Calculated properties

Compound & Space group & Functional & Result & expt. \\
\hline
In3O4F & No. 9 & r2SCAN shifted to the HSE06 gap & refractive index at long wavelengths 1.91; electronic permittivity 3.65; refractive index at 589 nm 1.97; birefringence at long wavelengths 0.033; birefringence at 589 nm 0.043; onset of direct absorption at 1 per μm 2.99 eV & - \\
potassium lutetium double molybdate (KLuMo2O8) & No. 60 & r2SCAN shifted to the HSE06 gap & refractive index at long wavelengths 1.96; electronic permittivity 3.85; refractive index at 589 nm 2.01; birefringence at long wavelengths 0.018; birefringence at 589 nm 0.016; Abbe number 29 & - \\
Li8AmO6 (lithium americium oxide) & No. 148 & r2SCAN shifted to the HSE06 gap & refractive index at long wavelengths 1.80; electronic permittivity 3.24; refractive index at 589 nm 1.84; birefringence at long wavelengths 0.066; birefringence at 589 nm 0.084; onset of direct absorption at 1 per μm 2.71 eV & - \\
K2TcO4 (potassium technetium oxide) & No. 12 & r2SCAN shifted to the HSE06 gap & refractive index at long wavelengths 1.80; electronic permittivity 3.24; refractive index at 589 nm 1.84; birefringence at long wavelengths 0.064; birefringence at 589 nm 0.078; onset of direct absorption at 1 per μm 2.84 eV & - \\
Ca2ZrMoO6 (calcium zirconium molybdenum oxide) & No. 14 & r2SCAN+U shifted to the HSE06 gap & refractive index at long wavelengths 2.21; electronic permittivity 4.87; refractive index at 589 nm 2.11; birefringence at long wavelengths 0.064; birefringence at 589 nm 0.348; onset of direct absorption at 1 per μm 1.82 eV & - \\
AgBi(SeO4)2 & No. 82 & r2SCAN shifted to the HSE06 gap & refractive index at long wavelengths 2.07; electronic permittivity 4.29; refractive index at 589 nm 2.13; birefringence at long wavelengths 0.020; birefringence at 589 nm 0.018; Abbe number 24 & - \\
Sr3CuIrO6 & C2/c & r2SCAN shifted to the HSE06 gap & refractive index at long wavelengths 2.23; electronic permittivity 4.95; refractive index at 589 nm 2.59; birefringence at long wavelengths 0.303; birefringence at 589 nm 1.086; onset of direct absorption at 1 per μm 1.66 eV & - \\
K2UTiN4 & P2/m & r2SCAN shifted to the HSE06 gap & refractive index at long wavelengths 2.64; electronic permittivity 6.95; refractive index at 589 nm 2.94; birefringence at long wavelengths 0.709; birefringence at 589 nm 1.010; onset of direct absorption at 1 per μm 2.46 eV & - \\
Cs2LiCmI6 & No. 225 & r2SCAN+rVV10 shifted to the HSE06 gap & refractive index at long wavelengths 1.91; electronic permittivity 3.65; refractive index at 589 nm 1.96; Abbe number 24; onset of direct absorption at 1 per μm 4.10 eV; computed onset above band gap 0.12 eV & - \\
Lu2NBr3 & C2/m & r2SCAN+rVV10 shifted to the HSE06 gap & refractive index at long wavelengths 2.09; electronic permittivity 4.36; refractive index at 589 nm 2.15; birefringence at long wavelengths 0.065; birefringence at 589 nm 0.075; Abbe number 25 & - \\
Na2CaCeBr8 (sodium calcium cerium bromide) & No. 10 & r2SCAN+rVV10 shifted to the HSE06 gap & refractive index at long wavelengths 1.90; electronic permittivity 3.63; refractive index at 589 nm 2.28; birefringence at long wavelengths 0.043; birefringence at 589 nm 0.333; onset of direct absorption at 1 per μm 1.91 eV & - \\
CeAgO(AsO4) & No. 15 & r2SCAN shifted to the HSE06 gap & refractive index at long wavelengths 1.92; electronic permittivity 3.67; refractive index at 589 nm 1.98; birefringence at long wavelengths 0.155; birefringence at 589 nm 0.178; Abbe number 18 & - \\
BaGeS3 & No. 14 & r2SCAN+rVV10 shifted to the HSE06 gap & refractive index at long wavelengths 2.39; electronic permittivity 5.71; refractive index at 589 nm 2.53; birefringence at long wavelengths 0.145; birefringence at 589 nm 0.186; Abbe number 13 & - \\
SrMg14MnO16 (strontium magnesium manganese oxide) & No. 47 & r2SCAN+U shifted to the HSE06 gap & refractive index at long wavelengths 1.75; electronic permittivity 3.05; refractive index at 589 nm 1.77; birefringence at long wavelengths 0.019; birefringence at 589 nm 0.022; Abbe number 51 & - \\
Na2CaVO(PO4)2 & No. 62 & r2SCAN+U shifted to the HSE06 gap & refractive index at long wavelengths 1.70; electronic permittivity 2.90; refractive index at 589 nm 1.72; birefringence at long wavelengths 0.086; birefringence at 589 nm 0.092; Abbe number 48 & - \\
Li2SnSiS4 & No. 8 & r2SCAN shifted to the HSE06 gap & refractive index at long wavelengths 2.46; electronic permittivity 6.07; refractive index at 589 nm 2.68; birefringence at long wavelengths 0.218; birefringence at 589 nm 0.351; Abbe number 7.6 & - \\
Co3U2O8 (cobalt uranium oxide) & No. 58 & r2SCAN+U shifted to the HSE06 gap & refractive index at long wavelengths 2.14; electronic permittivity 4.58; refractive index at 589 nm 2.20; birefringence at long wavelengths 0.108; birefringence at 589 nm 0.116; Abbe number 25 & - \\
SrFeTeO6 & P-31c & r2SCAN+U shifted to the HSE06 gap & refractive index at long wavelengths 2.15; electronic permittivity 4.64; refractive index at 589 nm 1.98; birefringence at long wavelengths 0.410; birefringence at 589 nm 1.414; onset of direct absorption at 1 per μm 1.62 eV & - \\
RbBiZn2Br8 (rubidium bismuth zinc bromide) & No. 148 & r2SCAN shifted to the HSE06 gap+SOC & refractive index at long wavelengths 2.07; electronic permittivity 4.28; refractive index at 589 nm 2.21; birefringence at long wavelengths 0.013; birefringence at 589 nm 0.023; onset of direct absorption at 1 per μm 2.71 eV & - \\
SrPbSiS4 & No. 11 & r2SCAN shifted to the HSE06 gap+SOC & refractive index at long wavelengths 2.49; electronic permittivity 6.19; refractive index at 589 nm 2.67; birefringence at long wavelengths 0.112; birefringence at 589 nm 0.148; onset of direct absorption at 1 per μm 2.79 eV & - \\
CsNiRhBr6 (cesium nickel rhodium bromide) & No. 149 & r2SCAN+U+rVV10 shifted to the HSE06 gap & refractive index at long wavelengths 1.99; electronic permittivity 3.94; refractive index at 589 nm 2.09; birefringence at long wavelengths 0.079; birefringence at 589 nm 0.118; Abbe number 10 & - \\
Na6AtBr5 & C2/m & r2SCAN shifted to the HSE06 gap+SOC & refractive index at long wavelengths 1.75; electronic permittivity 3.07; refractive index at 589 nm 1.79; birefringence at long wavelengths 0.000; birefringence at 589 nm 0.000; Abbe number 28 & - \\
tetragonal tungsten bronze Ba3ZrTa4O15 & - & r2SCAN shifted to the HSE06 gap & refractive index at long wavelengths 2.09; electronic permittivity 4.35; refractive index at 589 nm 2.14; birefringence at long wavelengths 0.037; birefringence at 589 nm 0.045; Abbe number 29 & - \\
Fr2NiP2 & Cmcm & r2SCAN+rVV10 shifted to the HSE06 gap & refractive index at long wavelengths 2.62; electronic permittivity 6.86; refractive index at 589 nm 3.27; birefringence at long wavelengths 0.317; birefringence at 589 nm 0.925; onset of direct absorption at 1 per μm 1.96 eV & - \\
LiGaCrO4 (lithium gallium chromium oxide) & No. 15 & r2SCAN+U shifted to the HSE06 gap & refractive index at long wavelengths 2.18; electronic permittivity 4.73; refractive index at 589 nm 2.39; birefringence at long wavelengths 0.240; birefringence at 589 nm 0.348; onset of direct absorption at 1 per μm 2.31 eV & - \\
NiV2O6 & P-31m & r2SCAN+U shifted to the HSE06 gap & refractive index at long wavelengths 2.87; electronic permittivity 8.23; refractive index at 589 nm 3.29; birefringence at long wavelengths 0.303; birefringence at 589 nm 0.430; onset of direct absorption at 1 per μm 2.63 eV & - \\
copper(II) iodate (Cu(IO3)2) & No. 11 & r2SCAN+rVV10 shifted to the HSE06 gap & refractive index at long wavelengths 2.03; electronic permittivity 4.13; refractive index at 589 nm 2.08; birefringence at long wavelengths 0.174; birefringence at 589 nm 0.188; Abbe number 29 & Cu(IO3)2 (α, P21): refractive index = 2 (single crystal, at 589 nm, greatest principal value) \\
Pb2MnAlO2(BO3)2 & No. 14 & r2SCAN+U shifted to the HSE06 gap & refractive index at long wavelengths 1.99; electronic permittivity 3.97; refractive index at 589 nm 2.04; birefringence at long wavelengths 0.139; birefringence at 589 nm 0.155; Abbe number 24 & - \\
cubic iron(III) fluoride & No. 221 & r2SCAN+U shifted to the HSE06 gap & refractive index at long wavelengths 1.53; electronic permittivity 2.35; refractive index at 589 nm 1.56; Abbe number 32; onset of direct absorption at 1 per μm 5.58 eV; computed onset above band gap 0.00 eV & FeF3 (rhombohedral, R-3c): refractive index = 1.54 (single crystal, at 525 nm) \\
chalcopyrite AgAlS2 & I-42d & r2SCAN shifted to the HSE06 gap & refractive index at long wavelengths 2.27; electronic permittivity 5.13; refractive index at 589 nm 2.36; birefringence at long wavelengths 0.058; birefringence at 589 nm 0.063; Abbe number 19 & refractive index = 2.3 (chalcopyrite) \\
Rb2MnP4O12 & No. 14 & r2SCAN+U shifted to the HSE06 gap & refractive index at long wavelengths 1.56; electronic permittivity 2.44; refractive index at 589 nm 1.57; birefringence at long wavelengths 0.017; birefringence at 589 nm 0.018; Abbe number 76 & - \\
Sr2SnGeTe4 & No. 10 & r2SCAN+rVV10 shifted to the HSE06 gap & refractive index at long wavelengths 3.28; electronic permittivity 10.8; refractive index at 589 nm 4.27; birefringence at long wavelengths 0.185; birefringence at 589 nm 0.710; onset of direct absorption at 1 per μm 1.95 eV & - \\